compound  space group  functional  remark  resistivity ρ at 300 K [uOhm cm]
Mg5 Si1  P-62m  GGA-PBEsol  doubtful: two programs disagree under PBEsol  15.4
A15 Mo3Sn  Pm-3n  PBEsol with spin–orbit coupling  -  18.0
ScPd  Pm-3m  r²SCAN  -  11.0
NiPd2Zn3  P4/mmm  r²SCAN  -  5.9
Al1 Au1 Nb1  P-6m2  r²SCAN  -  70.9
Al1 O6 Sc1 Sr2  Fm-3m  GGA-PBEsol  -  38.9
Ge2 Ti1 W1  P-6m2  GGA-PBEsol  -  16.2
Sc4BSe3  Cmmm  GGA-PBEsol  -  24.0
L21 Cu2TiIn  -  r²SCAN  -  18.0
Ge1 Nb1 Si3 W1  P4/mmm  GGA-PBEsol  -  17.0
In2 Ni2 Sb1 Sn1  P-4m2  r²SCAN  -  16.0
Ni1 P1 Ti1  Pnma  r²SCAN  -  86.0